* Y4AsTe3 (I4/mmm, tetragonal), (100) face, 12.0-Å-thick slab: HSE06 (remark: doubtful: it includes the strain energy of another functional's geometry) surface energy 0.41 J m-2
* Tl3Y2CrS6 (C2/m, monoclinic): r2SCAN volume 24.4 Å³ per atom
* Y2TeSe2 (Immm, orthorhombic): r2SCAN bulk modulus B 43 GPa
* TiSi2O6 (C2/c), electrons: r2SCAN + spin-orbit coupling (remark: The electrons are so heavy that they may hop rather than move in bands, which the calculation assumes) Seebeck coefficient α for a doping density of 1e+18/cm³ at 900 K -859 μV K⁻¹, Seebeck coefficient α for a doping density of 1e+19/cm³ at 900 K -661 μV K⁻¹, Seebeck coefficient α for a doping density of 1e+20/cm³ at 900 K -462 μV K⁻¹, Seebeck coefficient α for a doping density of 1e+21/cm³ at 900 K -264 μV K⁻¹
* Bi2MgSe4 (R-3m, rhombohedral), hole carriers: r2SCAN + spin-orbit coupling (remark: The undoped crystal's own electrons and holes change the coefficient by 10 μV/K or more up to 10¹⁸ per cm³ at 600 K and up to 10¹⁹ at 900 K, and the second set's often at heavier doping and lower temperature too. Those values, of which some even have their sign reversed, hang on the gap, and on giving electrons and holes the same relaxation time. r2SCAN usually makes a gap too narrow. HSE06 gives these bands a gap of 0.51 eV) Seebeck coefficient α for a doping density of 1e+18/cm³ at 600 K 293 μV K⁻¹, Seebeck coefficient α for a doping density of 1e+19/cm³ at 600 K 291 μV K⁻¹, Seebeck coefficient α for a doping density of 1e+20/cm³ at 600 K 134 μV K⁻¹
* ZrNbO4 (I41md): r2SCAN log-log slope of magnetic moment versus volume 0.33, bulk modulus (K) 221 GPa
* Tl4PuSe4 (C2/m, monoclinic): r2SCAN+rVV10 theoretical bandgap energy 0.19 eV
* AgTiMoO6 (P1, triclinic): HSE06 theoretical smallest direct gap 1.88 eV
* BaAgW2O8 (P-1, triclinic): r2SCAN density of states effective mass for electrons 6.3 m₀, electron effective density of states (Nc) at 300 K 4e+20 cm^-3, ΔE to next CB (same spin) 2.59 eV, hole mass 0.79 m₀, hole DOS effective mass 2.5 m₀, effective valence band density of states (300 K) 9.7e+19 cm^-3
* Zn2GaV3O8 (R-3, rhombohedral): r2SCAN+U density of states effective mass for electrons 16 m₀, electron effective density of states (Nc) at 300 K 1.7e+21 cm^-3, ΔE to next CB (same spin) 0.02 eV, hole mass 12 m₀, hole DOS effective mass 20 m₀, effective valence band density of states (300 K) 2.3e+21 cm^-3
* LaAgOS (lanthanum silver oxysulfide) (P4/nmm, tetragonal), point defect H_i, in the growth limit that most favours this defect: r2SCAN with HSE06 band edges (remark: The perfect crystal gains by a distortion that a defect or a carrier set off in another calculation, so it is probably unstable at 0 K, and these numbers are for the undistorted form) formation energy with the Fermi level at midgap 1.18 eV
* Rb2SrNpS4 (P2/m, monoclinic): r2SCAN+rVV10 effective valence band density of states (300 K) 1.1e+20 cm^-3, separation of the two highest valence bands in the VBM spin channel 0.14 eV, splitting between the highest spin-up and highest spin-down valence states 0.59 eV
* MgScSe2 (R-3m): r2SCAN ε″ (interband, 0.5 eV) 11, ε″ (interband, 0.75 eV) 4.2, ε″ (interband, 1 eV) 3.3, ε″ (interband, 1.25 eV) 2.4, ε″ (interband, 1.5 eV) 2.0, ε″ (interband, 2 eV) 1.4
* KIr(HF2)F4 (P1, triclinic): HSE06 theoretical smallest direct gap 2.47 eV
* RbTlHgCl6 (P312): r2SCAN+rVV10 V_zz at the Rb nucleus -1.58 ×10²¹ V/m², Rb-site field-gradient asymmetry parameter 0.00, Rb NQCC (absolute value) 5.11 MHz, highest Rb NQR frequency 2.56 MHz, V_zz at the Tl nucleus -1.11 ×10²¹ V/m², Tl-site field-gradient asymmetry parameter 0.00
* glassy SiN1.333, point defect As_N: HSE06 (remark: this method missed its lab check in oxides; a learned potential made the glass; only 2 of 6 sites gave a value) standard deviation over sites of the vertical charge transition level above the VBM, charge -1 to 0 0.73 eV
* FrZnAmSe3 (Cmcm): r2SCAN+rVV10 intraband plasma frequency 1.41 eV, RMS Fermi velocity 2.51 ×10⁵ m/s, electrical resistivity times electron MFP 67.1 ×10⁻¹⁶ Ω m², ħω_p,min 0.24 eV, Drude plasma energy (maximum over directions) 2.02 eV, product of resistivity and electron mean free path along the most favourable axis 34.5 ×10⁻¹⁶ Ω m²
* RuAl (110)/SrMg2Sb2 (0001): r2SCAN+rVV10 (remark: this method failed a lab check: work of separation) work of separation 1.94 J m-2
* Fr5CuO2Te (P4/mmm, tetragonal): r2SCAN+rVV10 shortest Cu–O bond length 1.78 angstrom, shortest Fr–O bond length 3.02 angstrom, shortest Fr–Te bond length 4.02 angstrom
* FeNi3 (100)/GeAsSe (001) stack: r2SCAN+rVV10 with HSE06 band edges (remark: this method failed a lab check: a barrier's change between two metals on one substrate) φ_Bn 1.45 eV, φ_Bp 0.82 eV
* CrB-type vanadium monoboride: PET-OMAD-S (machine-learned potential) frequency of the lowest Γ-point optical mode (negative values denote imaginary frequencies) 285.3 cm⁻¹
* Ru3Co2Ga5 (R-3m), on the lattice of Ru3Co2Al5: PBEsol+DMFT largest paramagnetic-state d-shell local moment at long times 0.162 Bohr magnetons, largest instantaneous d-electron local moment 1.416 Bohr magnetons, quasiparticle mass enhancement 1/Z 1.298
* YAM (yttrium aluminium monoclinic): r2SCAN one-dimensional rms displacement of Y atoms at 298 K 0.067 angstrom, one-dimensional rms displacement of Al atoms at 298 K 0.063 angstrom, one-dimensional rms displacement of O atoms at 298 K 0.082 angstrom
* Ag3SbSe2S2 (C2, monoclinic): r2SCAN+rVV10 Bader partial charge averaged over Ag sites 0.37 e, Bader partial charge averaged over Sb sites 1.35 e, Bader partial charge averaged over Se sites -0.52 e, Bader partial charge averaged over S sites -0.72 e